Simulation summary

FePd15Bi4 (space group P4/mmm)
functional: r²SCAN
total spin moment: 4.04 μB/formula unit

NaTiVO4 (space group P21)
functional: r²SCAN+U
total spin moment: 0.00 μB/formula unit

Mn4CuGe3O (space group P6322)
functional: r²SCAN
total spin moment: 8.51 μB/formula unit

trigonal In3 O14 V5 (space group P31m, #157)
functional: PBE+U
total spin moment: 0.00 μB/formula unit

Y6Ir5 (space group I4/mmm)
functional: r²SCAN
total spin moment: 0.00 μB/formula unit

monoclinic Na5 O5 U1 (space group C2/m, #12)
functional: r²SCAN
total spin moment: 0.00 μB/formula unit

orthorhombic B4 Co2 Fe1 (space group Immm, #71)
functional: PBEsol
remark: another spin order may be lower
total spin moment: 1.55 μB/formula unit

orthorhombic S3 Sb1 Sc1 (space group Pnma, #62)
functional: r²SCAN+D4
total spin moment: 0.00 μB/formula unit

monoclinic Mg1 O6 Zn5 (space group C2, #5)
functional: HSE06
total spin moment: 0.00 μB/formula unit

TaBS (space group P-3m1)
functional: r²SCAN+rVV10
total spin moment: 0.00 μB/formula unit

tetragonal Rh1 Sb16 Si7 Zn8 (space group I-4, #82)
functional: HSEsol
total spin moment: 1.00 μB/formula unit

trigonal Al1 Am1 O6 Te1 (space group P-31c, #163)
functional: r²SCAN
total spin moment: 6.00 μB/formula unit